## CaScAsO (space group Pmma)
DFT-r2SCAN results
remark: elastically unstable
single-crystal elastic constant C11: 170 GPa
single-crystal elastic constant C12: 24.2 GPa
single-crystal elastic constant C13: 30.1 GPa
single-crystal elastic constant C22: 121 GPa
single-crystal elastic constant C23: 60.7 GPa
single-crystal elastic constant C33: 106 GPa

## BaPuBr6 (space group #148)
r2SCAN+U results
absolute value of the spin moment μS at the Pu site (SOC included): 3.84 μB
net spin moment μS from a spin-orbit calculation: 3.86 μB per formula unit

## ScAg8Zn4 (space group I4/mmm)
DFT-r2SCAN results
unscreened plasma energy of the conduction electrons: 5.72 eV
lowest plasmon frequency: 7.39 eV
plasmonic figure of merit −ε′/ε″ at 633 nm: 1.0
solar absorptance αs (opaque): 25 %
luminous transmittance of a 10 nm thick film: 29 %
spectral width of the indefinite-permittivity range: 0.00 eV

## Cs2MgGeCl6 (space group Fm-3m)
DFT-HSE06 results
frequency of the lowest Γ-point optical mode (negative values denote imaginary frequencies): 50.38 cm^-1

## RbPbAlTe3 (space group #63)
r2SCAN+rVV10 results
energy above hull (E_hull): 41 meV/atom
cohesion energy: 3.30 eV per atom
density: 5.33 g cm⁻³
ΔEf with SOC: -0.727 eV per atom

## Ni3Pt4 (space group #146)
DFT-r2SCAN results
computed band-gap energy: 0.00 eV

## Bi3NbO7 (space group #20)
DFT-r2SCAN results
heat of formation: -1.83 eV per atom

## Ba3Rh7P2 (space group R-3m)
DFT-r2SCAN results
plasma energy: 3.04 eV
RMS Fermi velocity: 3.25 ×10⁵ m/s
product of resistivity and mean free path: 18.9 ×10⁻¹⁶ Ω m²
minimum plasma frequency: 2.88 eV
maximum plasma frequency: 3.34 eV
figure of merit ρλ along the optimal transport axis: 15.1 ×10⁻¹⁶ Ω m²